DFT results

We ran PBEsol on Tl2CdF4 (I4/mmm) and found that its conventional cell volume (14 atoms) is 262.6 Å³. We ran r²SCAN on HgTeO3 (Pnma, no. 62) and found that its volume of the conventional unit cell (Z = 4) is 322.0 Å³ and its volume per atom is 16.10 Å³.